DFT results

GGA-PBEsol predicts that TaGeSi (I4mm) has a conventional cell volume (6 atoms) of 90.79 Å³.
PET-OMat-S (machine-learned potential) predicts that Nb₅Si (Cmmm) has a conventional cell volume of 209.9 Å³ and a number of formula units Z of 2.
r²SCAN gives RbBa₇Sc₄Nb₄O₂₄ (P4̄3m) a conventional cell volume of 560.0 Å³, a number of formula units Z of 1 and a volume per atom of 14.00 Å³.
rev-vdW-DF2 predicts that MoReS₄ (Cm) has a conventional cell volume of 211.7 Å³ and a number of atoms in the cell of 12.
r²SCAN predicts that Mg₂MoO₅ (C2/m) has a conventional cell volume (32 atoms) of 448.0 Å³ and a volume per atom of 14.00 Å³.
MACE-MPA-0 (machine-learned potential) gives LuCu2As2 (P-3m1) a conventional cell volume of 91.08 Å³ and a number of atoms in the cell of 5.
MS-B86bl predicts that CsVCl₆ (R3̄m) has a conventional cell volume (hexagonal axes, Z = 3) of 909.5 Å³.
GGA-PBEsol gives Ba₂CaS₃ (Immm) a conventional cell volume (Z = 2) of 343.7 Å³.
r²SCAN gives Sr2Ga2S (R-3m) a conventional cell volume (hexagonal axes, 15 atoms) of 397.0 Å³.
GGA-PBEsol gives CdZnHg₂Te₄ (P4̄2m) a conventional cell volume (8 atoms) of 262.7 Å³.
r²SCAN predicts that Au₈Ag₃In₂ (Cmmm) has a conventional cell volume of 520.9 Å³ and a number of atoms in the cell of 26.
DFT-LDA gives MnCo₂ (P3̄m1) a conventional cell volume of 29.28 Å³ and a number of atoms in the cell of 3.
GGA-PBE predicts that Cd₄N₆ICl (C2) has a conventional cell volume of 372.8 Å³ and a number of formula units Z of 2.
r2SCAN+rVV10 predicts that SrInSe2 (P4/mmm) has a conventional cell volume (4 atoms) of 111.4 Å³ and a volume per atom of 27.86 Å³.
MACE-MPA-0 (machine-learned potential) predicts that InSn (Pm-3m) has a conventional cell volume of 54.70 Å³, a number of atoms in the cell of 2 and a volume per atom of 27.35 Å³.
GGA-PBE gives PbSiGe₂ (P3m1) a conventional cell volume (Z = 3) of 327.2 Å³.
PET-OMat-S (machine-learned potential) predicts that NiRhF₆ (P3̄) has a conventional cell volume (Z = 3) of 300.1 Å³.
SG4 predicts that NaTlSe₂S (Cm) has a conventional cell volume (10 atoms) of 263.6 Å³.
PET-MAD-S 1.6 (machine-learned potential) predicts that TiTaSi₂ (Pmm2) has a conventional cell volume (Z = 1) of 60.91 Å³.
PET-OMat-S (machine-learned potential) predicts that NaLiSi₂ (C2/c) has a conventional cell volume (16 atoms) of 407.5 Å³ and a volume per atom of 25.47 Å³.
r²SCAN predicts that Y24Al7RuO48 (P1) has a conventional cell volume of 1049 Å³, a number of atoms in the cell of 80 and a volume per atom of 13.11 Å³.
EAM (force field) predicts that PtCu₃Ag₂ (P3̄m1) has a conventional cell volume of 85.27 Å³ and a number of formula units Z of 1.
PBEsol+D3(BJ) gives RbLi2Sb (R-3m) a conventional cell volume (hexagonal axes) of 323.0 Å³, a number of formula units Z of 3 and a volume per atom of 26.92 Å³.
SevenNet-l3i5 (machine-learned potential) predicts that AgBi₂ (P6/mmm) has a conventional cell volume of 87.29 Å³ and a number of formula units Z of 1.
PET-OMat-S (machine-learned potential) predicts that Mg₂TaCu (I4/mmm) has a conventional cell volume (Z = 4) of 279.0 Å³.
r²SCAN gives vacancy-ordered double perovskite rubidium hexachlorozirconate (Fm3̄m) a conventional cell volume (Z = 4) of 1059 Å³.
PET-MAD-S 1.6 (machine-learned potential) gives Hf2GaBi3 (P-4m2) a conventional cell volume of 144.9 Å³ and a number of formula units Z of 1.
rev-vdW-DF2 predicts that Sr₂CaCl₆ (Immm) has a conventional cell volume of 484.6 Å³ and a number of formula units Z of 2.
HSE predicts that Ta3Ir2NiZnAl2 (Amm2) has a conventional cell volume (Z = 2) of 270.1 Å³ and a volume per atom of 15.01 Å³.
r2SCAN+rVV10 predicts that Sc₂TiN₃ (Immm) has a conventional cell volume of 127.7 Å³ and a number of formula units Z of 2.
r2SCAN+rVV10 gives SiS2 (P21/c) a conventional cell volume (Z = 4) of 274.6 Å³ and a volume per atom of 22.88 Å³.
PET-OMat-S (machine-learned potential) predicts that Ti₅Ir (Cmmm) has a conventional cell volume (Z = 2) of 192.7 Å³.